First-principles data

Compound  Space group  Method  V/N [Å^3/atom]
NbNBr2  Imm2  r2SCAN+rVV10  24.1
TiSe3  Pmmn  r²SCAN  22.9
Be4Te3Se  P-43m  PBEsol  20.7
Li$_{8}$O$_{3}$S  Pm-3m  PET-OMAD-S (machine-learned potential)  9.7
Zn3CdSe4  P-43m  PBE  25.0
B$_{7}$Ca$_{6}$F$_{3}$La$_{6}$O$_{24}$  P-6  r²SCAN  12.6
S$_{12}$Sn$_{2}$Ti$_{5}$  P2/m  r2SCAN+rVV10  21.4
La$_{2}$NNi  Cmcm  r²SCAN  20.5